| Crystal | Space group | Method | Result | lab value |
|---|---|---|---|---|
| Ni2RuCu | P4/mmm | r2SCAN | site moments (Ni) 0.39 μB; site moments (Ru) 0.36 μB | - |
| CuIn2SeS3 | P1 | r2SCAN | site moments (Cu) 0.32 μB; site moments (Se) 0.12 μB | - |
| GdZnGa | P63/mmc | r2SCAN | site moments (Gd) 7.20 μB; site moments (Ga) -0.03 μB | - |
| VW2Se4S2 | P3m1 | r²SCAN+rVV10 | site moments (V) 1.01 μB | - |
| RuIrS4 | P21/c | r2SCAN | site moments (Ru) 0.04 μB; site moments (Ir) 0.04 μB | - |
| Tl3Ce2ScS6 | C2/m | r²SCAN+rVV10 | site moments (Ce) 0.99 μB | - |
| Fe2OF3 | Amm2 | r²SCAN+U | site moments (O) 0.27 μB | - |
| CaTaWO6 | P42nm | r²SCAN+U | site moments (Ta) 0.03 μB; site moments (W) 0.43 μB | - |
| TiCr2Ni9 | P4/mmm | r2SCAN | site moments (Cr) 2.61 μB | - |
| CrIrO4 | Cmmm | r²SCAN+U | site moments (Cr) 2.20 μB; site moments (Ir) -0.41 μB | - |
| europium triiodide | Cmcm | r²SCAN+rVV10 | site moments (Eu) 6.55 μB | - |
| KNa2ZnF6 | P21/c | r2SCAN | site moments (Zn) 0.31 μB | - |
| Cs3K2HgF9 | P-3m1 | r2SCAN | site moments (Hg) 0.55 μB | - |
| Sr2HfIrO6 | Fm-3m | r2SCAN | site moments (Ir) 0.45 μB; site moments (O) 0.06 μB | - |
| Co2MnSn | Fm-3m | r2SCAN | site moments (Co) 1.06 μB; site moments (Mn) 3.40 μB; site moments (Sn) -0.06 μB | ordered moment = 0.75 μB (L2_1, for Co), ordered moment = 3.6 μB (L2_1, for Mn) |
| YbPt4Hg | F-43m | r2SCAN | site moments (Yb) 0.42 μB | - |